{"formula": "Mg2Zn2SSe3", "sg": "P3m1", "case": "-2% uniaxial strain along [11-20]", "xc": "r2SCAN", "lowest q = 0 optical phonon frequency ν_opt (minus sign if imaginary) [cm^-1]": 39.08, "relative permittivity εr (electronic contribution, averaged over directions)": 5.067, "direction-averaged n(0)": 2.251}